Calculated properties

[DFT (r2SCAN)] Mg1 O4 Ta2 (space group #60): conventional cell volume (28 atoms) = 311.1 Å³
[DFT (r2SCAN)] Al1 In1 Sb2 (space group #156): conventional cell volume (4 atoms) = 129.0 Å³
[MACE-MPA-0 (machine-learned potential)] B1 Gd1 Pd3 (space group #221): conventional cell volume = 81.23 Å³, number of atoms in the cell = 5, volume per atom = 16.25 Å³
[DFT (r2SCAN)] Cs2 O3 Sn2 (space group #62): conventional cell volume = 777.6 Å³, number of atoms in the cell = 28
[r2SCAN+SOC] Ac1 Bi1 Rb2 S4 (space group #10): conventional cell volume = 248.3 Å³, number of atoms in the cell = 8
[DFT-PBEsol] LuInSn2 (space group P4/nmm): conventional cell volume = 191.1 Å³, number of atoms in the cell = 8
[DFT (LDA)] T2-MgAl2C2 (space group #164): conventional cell volume (Z = 1) = 55.53 Å³
[PET-OMat-S (machine-learned potential)] Re1 Ti8 (space group #139): conventional cell volume (Z = 2) = 304.4 Å³